r²SCAN+rVV10 gives Rb4Tl2PbHg8CdS16 (F222, #22) a conventional cell volume of 3594 Å³ and a number of formula units Z of 4. PBE predicts that AlI3O9 (P63) has a conventional cell volume (26 atoms) of 385.9 Å³. r²SCAN predicts that BaNd2NiO5 (Immm, #71) has a conventional cell volume of 266.8 Å³, a number of formula units Z of 2 and a volume per atom of 14.82 Å³. LDA predicts that Ba2Sn2Se3Te3 (Cm) has a conventional cell volume (20 atoms) of 656.7 Å³. r²SCAN gives AuSn2 (Fm-3m) a conventional cell volume (12 atoms) of 304.2 Å³ and a volume per atom of 25.35 Å³. r²SCAN gives CaPb7 (Fm-3m) a conventional cell volume of 979.2 Å³ and a number of formula units Z of 4. PBEsol predicts that LiSbOS (R3m) has a conventional cell volume (hexagonal axes, Z = 3) of 189.5 Å³ and a volume per atom of 15.79 Å³. r²SCAN+rVV10 predicts that CaRu15C64O64 (C2/m) has a conventional cell volume (288 atoms) of 4435 Å³. r²SCAN predicts that Sr3PdAg (P21/c, #14) has a conventional cell volume of 694.6 Å³, a number of formula units Z of 4 and a volume per atom of 34.73 Å³. r²SCAN+rVV10 predicts that C17H15ClO2S (P-1, #2) has a conventional cell volume (Z = 2) of 725.8 Å³. PBE gives In2NAs (Pmm2, #25) a conventional cell volume of 264.0 Å³ and a number of atoms in the cell of 12. HSE12s predicts that BaRu2BiP (I4mm, #107) has a conventional cell volume of 227.6 Å³ and a number of formula units Z of 2. revTPSS predicts that Na2In2GeS6 (Cc) has a conventional cell volume of 1149 Å³ and a number of atoms in the cell of 44. rev-vdW-DF2 predicts that Ca3Cu2O5 (Immm) has a conventional cell volume of 243.2 Å³ and a number of atoms in the cell of 20. r²SCAN gives MgCdHg3Te5 (R3m, #160) a conventional cell volume (hexagonal axes) of 1053 Å³, a number of formula units Z of 3 and a volume per atom of 35.10 Å³. rev-vdW-DF2 gives LiCa3OsO6 (R-3c, #167) a conventional cell volume (hexagonal axes, 66 atoms) of 794.6 Å³. r²SCAN gives NiAl3 (P-1, #2) a conventional cell volume of 55.39 Å³, a number of formula units Z of 1 and a volume per atom of 13.85 Å³. r²SCAN+SOC predicts that MgCu2SnSe3Te (Cm, #8) has a conventional cell volume (Z = 2) of 406.8 Å³ and a volume per atom of 25.42 Å³. r²SCANh gives Mg3MoN4 (Pmn21, #31) a conventional cell volume of 203.2 Å³ and a number of formula units Z of 2. r²SCAN gives Ta3ReTc2 (P4/mmm, #123) a conventional cell volume of 96.18 Å³ and a number of formula units Z of 1. HSE06 gives InB3P2As2 (Amm2, #38) a conventional cell volume (Z = 2) of 256.3 Å³ and a volume per atom of 16.02 Å³. PBEsol gives BaMg2Sb2 (P4/nmm, #129) a conventional cell volume of 294.9 Å³, a number of formula units Z of 2 and a volume per atom of 29.49 Å³. SevenNet-l3i5 (machine-learned potential) predicts that Ti2PtIn (P4/mmm, #123) has a conventional cell volume (4 atoms) of 69.92 Å³ and a volume per atom of 17.48 Å³. MACE-MPA-0 (machine-learned potential) gives Y2TaNbN4O2 (Pm, #6) a conventional cell volume of 133.8 Å³ and a number of formula units Z of 1.